According to r2SCAN+rVV10 with HSE06 band edges, germanium on the arsenic site (GeAs) in K2GeAs2 (Ibam, no. 72) (growth conditions most conducive to defect formation) has an E_form at the VBM (q = +1) of 0.74 eV, an E_form at the VBM (q = 0) of 0.66 eV and an E_form at the VBM (q = -1) of 1.61 eV. According to DFT (r2SCAN), Mg6Zn5In (P2/m, no. 10) has a stiffness matrix element C46 of -0.7 GPa. According to r2SCAN+U, SmUO4 (R-3m, no. 166) has a heat of formation of -3.77 eV atom⁻¹. At the DFT (r2SCAN) level, PtIn3 (Cmcm, no. 63) shows a B_0 of 88 GPa.